Calculated properties

With GAM, we obtain for C1 Ga1 Lu1 Ru2 (Cmcm, no. 63) (remark: doubtful: it includes the strain energy of another functional's geometry) a heat of formation of -0.15 eV/atom.

With r2SCAN+rVV10, we obtain for As2 Rb3 S8 Y1 (P21, no. 4) an electric field gradient (EFG) V_zz at yttrium nuclei of -5.23 ×10²¹ V/m² and an EFG asymmetry parameter η at the Y site of 0.33.

Calculations on VMoO5 (vanadyl molybdate) (P4/n, no. 85) with r2SCAN+U+rVV10 yield a B/G of 1.03, a longitudinal elastic wave velocity (v_l) of 4.51 km s⁻¹, a transverse elastic wave velocity v_t of 2.93 km s⁻¹, a v_m of 3.22 km s⁻¹, a Debye temperature θ_D of 411 K and a minimum lattice contribution to the thermal conductivity of 1.1 W/m-K.

With r2SCAN+rVV10, we obtain for F1 In1 O3 Te1 (P21/c, no. 14) (temp. 300 K) a median v_g (heat carriers, highest-κ direction) of 1.6 km s⁻¹ and a median lifetime of heat-carrying phonons along the direction of highest thermal conductivity of 11 ps.

Calculations on Hg1 Pb1 Se2 Te2 Zn2 (Cm, no. 8) with r²SCAN yield a bulk modulus K of 30 GPa.

Calculations on CaCu4In (F-43m) (+1.5% uniaxial strain along [001], other dimensions held) with r²SCAN yield a minimum optical phonon frequency ω_min at the Γ point (imaginary modes negative) of 99.14 cm⁻¹.

With r2SCAN+rVV10, we obtain for Al0.62Ta0.31Zr0.07O1.845 glass (remark: a learned potential made the glass) a gravimetric density of 5.381 g/cc, a modulus of elasticity of 129.299 GPa, a mean coordination of the cations of 5.115, an average bond length d_avg of 1.900 Å and a ΔE_f of -3.173 eV/atom.

Calculations on n-type carriers in Ag1 Ga1 O1 S1 (P21/c, no. 14) with r2SCAN + spin-orbit coupling yield a peak τ-scaled power factor σS²/τ at 600 K of 6.6 ×10¹⁰ W/(m K² s) and a peak τ-scaled power factor σS²/τ at 900 K of 12 ×10¹⁰ W/(m K² s).

Calculations on Sn-119 Moessbauer spectrometry of Ruddlesden–Popper Cs2SnI4 with r2SCAN+rVV10 yield a δ_IS (Sn, rel. to CaSnO3 or SnO2) of 3.85 mm/s, a nuclear quadrupole splitting of Sn of -0.14 mm/s, an electric field gradient (EFG) V_zz at tin nuclei of 1.74 ×10²¹ V/m² and an EFG asymmetry parameter η at the Sn site of 0.00.

Calculations on an As_{Se} center in CoPSe (cobalt phosphoselenide) (Pbca, no. 61) (at the allowed chemical potentials that minimize its formation energy) with r2SCAN with HSE06 band edges yield a formation energy ΔE_f with the Fermi level at the center of the bandgap of 0.32 eV.

With r2SCAN+U, we obtain for Na4 O3 Zn1 (Cc, no. 9) (spin-unpolarized) a volume per atom of 14.7 Å³ per atom.

With r2SCAN with HSE06 band edges, we obtain for a Pr_{Mg} center in MgSnN2 (magnesium tin nitride) (I-42d, no. 122) (chemical potentials set by the host's decomposition products) a charge-state +1 formation energy (E_F at the VB maximum) of -0.52 eV and a charge-state 0 formation energy (E_F at the VB maximum) of 1.63 eV.